First-principles data

1. La2IrZn5 (#63): r²SCAN La 5d partial density of states at the Fermi level per eV per La atom 1.01, La 4f partial density of states at the Fermi level per eV per La atom 0.11, Ir 5d partial density of states at the Fermi level per eV per Ir atom 0.41, Zn 3d partial density of states at the Fermi level per eV per Zn atom 0.009
2. PdAu2Zn3 (#123): r²SCAN Pd 4d partial density of states at the Fermi level per eV per Pd atom 0.21, Au 5d partial density of states at the Fermi level per eV per Au atom 0.062, Zn 3d partial density of states at the Fermi level per eV per Zn atom 0.006
3. MgRuGa2 (#63): r²SCAN Ru 4d partial density of states at the Fermi level per eV per Ru atom 0.37, Ga 4s partial density of states at the Fermi level per eV per Ga atom 0.023, Ga 4p partial density of states at the Fermi level per eV per Ga atom 0.29
4. CePdGa6 (#123): r²SCAN Ce 5d partial density of states at the Fermi level per eV per Ce atom 0.37, Ce 4f partial density of states at the Fermi level per eV per Ce atom 0.56, Pd 4d partial density of states at the Fermi level per eV per Pd atom 0.095, Ga 4s partial density of states at the Fermi level per eV per Ga atom 0.054, Ga 4p partial density of states at the Fermi level per eV per Ga atom 0.20